Calculations on Ru2MoNiAl4 (P4mm) with GGA-PBEsol yield a unit cell volume (Z = 1) of 106.2 Å³.
With r2SCAN meta-GGA, we obtain for SrBiBS4 (P2_1/m) a unit cell volume (14 atoms) of 307.2 Å³ and a volume per atom of 21.94 Å³.
With r2SCAN+U, we obtain for TlFe(PO4)2 (C2/m) a cell volume of 288.2 Å³, a number of atoms in the cell of 24 and a volume per atom of 12.01 Å³.
Calculations on the aluminum hafnium tantalum oxide Al7HfTa16O48 (Fmmm) with r2SCAN meta-GGA yield a unit cell volume of 3133 Å³ and a number of formula units Z of 4.
Calculations on Zn5S2SeTe2 (R3m) with GGA-PBEsol yield a unit cell volume (hexagonal axes) of 696.1 Å³ and a number of formula units Z of 3.
With r2SCAN meta-GGA, we obtain for YSc2 (C2/m) a volume of the conventional unit cell of 332.5 Å³ and a number of atoms in the cell of 12.
With optPBE-vdW, we obtain for ordered Ga0.2Al0.8N (I-4) a unit-cell volume (20 atoms) of 218.3 Å³.
With DFT-LDA, we obtain for the manganese nickel silicide Mn2NiSi (I4/mmm) a unit-cell volume of 168.7 Å³ and a number of formula units Z of 4.
With r2SCAN-L, we obtain for Rh2ZnPdBi8 (I4/mmm) a cell volume V of 636.3 Å³ and a number of atoms in the cell of 24.
With r2SCAN meta-GGA, we obtain for Cr5Ga3 (I4/mcm) a unit cell volume (32 atoms) of 466.6 Å³.
Calculations on AgLiCdO2 (C2/m) with MACE-MPA-0+D3(BJ) (machine-learned potential) yield a volume of the conventional unit cell (20 atoms) of 261.8 Å³.
Calculations on scheelite hafnium germanate with r2SCAN meta-GGA yield a volume of the conventional unit cell (Z = 4) of 247.7 Å³ and a volume per atom of 10.32 Å³.
With r2SCAN+D3(BJ), we obtain for C14H4Te12 (P-1) a unit-cell volume (30 atoms) of 625.9 Å³ and a volume per atom of 20.86 Å³.
Calculations on silicon(IV) oxide (SiO2) (C222_1) with GGA-PBEsol yield a unit cell volume of 367.0 Å³ and a number of atoms in the cell of 24.
Calculations on intermetallic Co3NiIr2 (P-62m) with r2SCAN meta-GGA yield a cell volume V (Z = 1) of 72.66 Å³.
With r2SCAN+rVV10, we obtain for intermetallic WRu8 (I4/mmm) a conventional cell volume (18 atoms) of 246.8 Å³.
With GGA-PBEsol, we obtain for ordered Hf0.5Zr0.5Ga (C2) a volume of the unit cell (32 atoms) of 588.5 Å³.
Calculations on the magnesium nickel oxide MgNi2O3 (C2/m) with PET-OMat-S (machine-learned potential) yield a volume of the unit cell of 227.4 Å³ and a number of formula units Z of 4.
With HSE06 hybrid DFT, we obtain for the indium aluminum phosphide In2AlP3 (Cmc2_1) a conventional cell volume of 570.5 Å³ and a number of atoms in the cell of 24.
Calculations on intermetallic Sc4TaCd5 (P4/mmm) with TM (remark: doubtful: the cell isn't fully relaxed) yield a volume of the conventional unit cell (Z = 1) of 206.9 Å³.
With r2SCAN meta-GGA, we obtain for FeSi-type manganese silicide a cell volume V of 94.64 Å³ and a number of formula units Z of 4.
With r2SCAN meta-GGA, we obtain for the bismuth ruthenium telluride BiRuTe (P2_1/c) a unit-cell volume (12 atoms) of 283.4 Å³.
Calculations on intermetallic ZrAg4 (Immm) with SevenNet-0 (machine-learned potential) yield a cell volume V of 190.6 Å³ and a number of atoms in the cell of 10.
With r2SCAN+rVV10, we obtain for K5BiCl8 (I-4) a unit cell volume of 747.6 Å³, a number of atoms in the cell of 28 and a volume per atom of 26.70 Å³.
With r2SCAN meta-GGA, we obtain for the radium cerium americium oxide Ra2CeAmO6 (Fm-3m) a cell volume V (40 atoms) of 706.4 Å³ and a volume per atom of 17.66 Å³.
With MS0, we obtain for TiGeAs (P4/nmm) a unit cell volume of 97.95 Å³ and a number of formula units Z of 2.
With MEAM (force field), we obtain for intermetallic MnFeCo3Ni3 (P4mm) a unit-cell volume (Z = 1) of 89.82 Å³.
With r2SCAN+U, we obtain for the barium chromium fluoride BaCrF4 (C2/m) a unit cell volume (12 atoms) of 211.0 Å³.
With r2SCAN meta-GGA, we obtain for Ni3CrTh8Si2O14 (Amm2) a cell volume of 832.2 Å³ and a number of formula units Z of 2.
Calculations on the scandium indium nitride Sc3InN4 (Pmmm) with GGA-PBEsol yield a unit cell volume of 92.43 Å³ and a number of formula units Z of 1.
Calculations on the promethium terbium nitride PmTb3N4 (P2/c) with r2SCAN meta-GGA yield a unit cell volume (Z = 2) of 245.8 Å³.
With SevenNet-l3i5 (machine-learned potential), we obtain for GaAlB2P4 (Pmm2) a unit cell volume of 131.9 Å³ and a number of atoms in the cell of 8.